rhombohedral AlBiO₃ (R3c, #161) / SevenNet-0 (machine-learned potential) / unit cell volume (hexagonal axes) 340.3 Å³ / number of formula units Z 6 / volume per atom 11.34 Å³
Sr3YAu4Al4 (Pm) / PBEsol / unit cell volume (12 atoms) 267.0 Å³
AlH₃La₂Si (Pm, #6) / r2SCAN / unit cell volume 113.3 Å³ / number of formula units Z 1 / volume per atom 16.18 Å³
As₂In₅P₃ (C2, #5) / PET-MAD-S 1.6 (machine-learned potential) / unit cell volume 535.2 Å³ / number of formula units Z 2
CoS2 (Pnnm) / r2SCAN / unit cell volume (6 atoms) 86.34 Å³
AcKO₆Sn₂ (P4/mmm, #123) / r2SCAN+rVV10 / unit cell volume 135.6 Å³ / number of atoms in the cell 10 / volume per atom 13.56 Å³
ordered BiSbSe₁.₅Te₁.₅ (R3m, #160) / PBE+D3(BJ) / unit cell volume (hexagonal axes, 30 atoms) 893.0 Å³
K₂N₃Re (Cmcm, #63) / r2SCAN / unit cell volume 489.4 Å³ / number of atoms in the cell 24
ordered KNi₂Te₁.₅Se₀.₅ (Amm2, #38) / HISS / unit cell volume (20 atoms) 459.3 Å³
NaTbO2 (R-3m) / HSE06 / unit cell volume (hexagonal axes) 170.0 Å³ / number of formula units Z 3
Si3GeO8 (P3) / rigid-ion Morse (force field) / unit cell volume 211.4 Å³ / number of formula units Z 1
ordered Mg₀.₅Zn₀.₅Se (Pmm2, #25) / PBEsol (remark: doubtful: it relaxed to a cell whose proportions differ from the given one's by over 8%) / unit cell volume 96.98 Å³ / number of atoms in the cell 4
Co₄Nb₈Sb₃Sn (Cm, #8) / MACE-MPA-0 (machine-learned potential) / unit cell volume (32 atoms) 560.0 Å³ / volume per atom 17.50 Å³
CsNdO₂ (I4₁/amd, #141) / PBE / unit cell volume (16 atoms) 341.0 Å³
Co₈Rh (I4/mmm, #139) / MACE-MPA-0 (machine-learned potential) / unit cell volume 205.2 Å³ / number of atoms in the cell 18
Ga₂Rh₃Ti (P4/mmm, #123) / r2SCAN / unit cell volume (6 atoms) 83.64 Å³ / volume per atom 13.94 Å³
AlN (F4̄3m, #216) / PET-MAD-S 1.6 (machine-learned potential) / unit cell volume 83.48 Å³ / number of formula units Z 4
AlLuNi (P6̄2m, #189) / r2SCAN / unit cell volume 152.9 Å³ / number of atoms in the cell 9
CuHg2BS4 (I-4) / r2SCAN / unit cell volume (16 atoms) 307.5 Å³
sulvanite-type Cu₃NbS₄ / rev-vdW-DF2 / unit cell volume (8 atoms) 163.5 Å³
LaBiSe3 (Pnma) / r2SCAN / unit cell volume 573.2 Å³ / number of atoms in the cell 20 / volume per atom 28.66 Å³
AgAlTiZn (Pmmm, #47) / r2SCAN / unit cell volume 63.05 Å³ / number of formula units Z 1
Cs₅Sb₃Sr₂ (I4/mmm, #139) / PBE / unit cell volume (Z = 2) 1001 Å³
PtV₅ (Cmmm, #65) / HISS / unit cell volume 156.5 Å³ / number of atoms in the cell 12
BaF₈PbRa₂ (P4/mmm, #123) / r2SCAN / unit cell volume (12 atoms) 240.8 Å³
K2CuSbI6 (Fm-3m) / r2SCAN / unit cell volume (Z = 4) 1591 Å³
ordered K₀.₅Na₀.₅MgP (P4mm, #99) / PBEsol / unit cell volume (6 atoms) 137.3 Å³
Cu2ZrTe3 (P21/m) / HSE06+D3(BJ) / unit cell volume (Z = 2) 283.9 Å³
LaGaOS2 (Pbcm) / MACE-MPA-0 (machine-learned potential) / unit cell volume 375.2 Å³ / number of atoms in the cell 20
AlC₂V₄Zn (P6̄m2, #187) / r2SCAN / unit cell volume (Z = 1) 94.80 Å³ / volume per atom 11.85 Å³
cubic perovskite BaO₃Ru (Pm3̄m, #221) / PET-OMat-S (machine-learned potential) / unit cell volume 66.43 Å³ / number of atoms in the cell 5 / volume per atom 13.29 Å³
Ac₂O₇Th₂ (Fd3̄m, #227) / r2SCAN+rVV10 / unit cell volume (Z = 8) 1543 Å³